Calculated properties

[r2SCAN+rVV10] PtBr₂ in #166: conventional cell volume (hexagonal axes, 9 atoms) = 227.3 Å³
[r2SCAN meta-GGA] PbB₂SnO₆ in #148: unit cell volume (hexagonal axes) = 363.6 Å³, number of formula units Z = 3
[r2SCAN+D3(BJ)] Ti₂Pt₂S₆TeSe in #1: cell volume V = 242.8 Å³, number of formula units Z = 1, volume per atom = 20.24 Å³
[r2SCAN+rVV10] LiAgF₃ in #9: unit-cell volume = 239.2 Å³, number of atoms in the cell = 20
[DFT (PBEsol)] Pt₂Co₃ in #164: unit cell volume = 71.63 Å³, number of atoms in the cell = 5
[GFN1-xTB (tight binding)] AlGa₃P₄ in #160: unit cell volume (hexagonal axes) = 532.9 Å³, number of formula units Z = 3
[r2SCAN+rVV10] NaSn₃Se₄ in #139: volume of the unit cell (Z = 2) = 405.0 Å³, volume per atom = 25.31 Å³
[PET-OMat-S (machine-learned potential)] Eu2Pd4AsP3 in Amm2: unit cell volume (20 atoms) = 357.6 Å³
[DFT-LDA] Ge₂Si in #31: unit cell volume = 255.4 Å³, number of formula units Z = 4, volume per atom = 21.29 Å³
[r2SCAN meta-GGA] Si₅As₂P₂H₈ in #5: cell volume (34 atoms) = 562.7 Å³
[SevenNet-0+D3(BJ) (machine-learned potential)] Cs₂LaYO₄ in #10: volume of the conventional unit cell (Z = 1) = 157.3 Å³, volume per atom = 19.66 Å³
[r2SCAN+rVV10] C₁₆H₁₄BN₆Tl in #4: cell volume V = 785.8 Å³, number of atoms in the cell = 76, volume per atom = 10.34 Å³